orthorhombic cordierite Al4Mg2O18Si5 was studied in r2SCAN, where its unit cell volume equals 1557 Å³ and its number of formula units Z equals 4.
AsGaInN (Cm, monoclinic) was studied in MACE-MPA-0+D3(BJ) (machine-learned potential), where its unit cell volume equals 479.5 Å³, its number of atoms in the cell equals 24 and its volume per atom equals 19.98 Å³.